Computed values

* Ge<sub>3</sub>AsO<sub>4</sub>F<sub>3</sub> (R3, no. 146), at a pressure of 4 GPa: DFT-r2SCAN hole mass (harmonic mean over directions) 3.137 m_e
* dialuminum trisulfide (I4<sub>1</sub>md, no. 109): mBJ+SOC hole mass (harmonic mean over directions) 1.105 m_e
* FrKNaSb (P-3m1, no. 164): DFT-r2SCAN hole mass (harmonic mean over directions) 0.868 m_e, shear modulus (Hill average) 7.46 GPa, Young's modulus (Hill average) 18.30 GPa, elastic constant C11 27.77 GPa, elastic constant C12 8.28 GPa
* zincblende boron monophosphide (F-43m, no. 216): DFT-PBEsol hole mass (harmonic mean over directions) 0.277 m_e, median energy of the optical transitions 5.886 eV
* Cs<sub>2</sub>K<sub>2</sub>Na<sub>4</sub>TeSe<sub>3</sub> (Pm, no. 6): DFT-PBEsol hole mass (harmonic mean over directions) 1.087 m_e, energy of mixing from CsKNa2Te2 and CsKNa2Se2 in the P21/m structure 10.09 meV/atom
* ZnAlAsS (R3m, no. 160): DFT-PBEsol hole mass (harmonic mean over directions) 0.267 m_e, shear modulus (Hill average) 37.00 GPa, Young's modulus (Hill average) 94.86 GPa, elastic constant C11 128.8 GPa, elastic constant C12 46.93 GPa
* La<sub>2</sub>TeSeH<sub>2</sub> (P-6m2, no. 187): DFT-PBEsol hole mass (harmonic mean over directions) 0.384 m_e, shear modulus (Hill average) 49.28 GPa, Young's modulus (Hill average) 120.6 GPa, elastic constant C11 136.2 GPa, elastic constant C12 44.49 GPa
* K<sub>3</sub>In<sub>2</sub>Br<sub>5</sub> (I4/mmm, no. 139), -2.4% isotropic strain within the (100) plane: DFT-r2SCAN hole mass (harmonic mean over directions) 0.452 m_e, energy relative to the unstrained cell 4.066 meV/atom, mean in-plane stress, positive in tension -0.744 GPa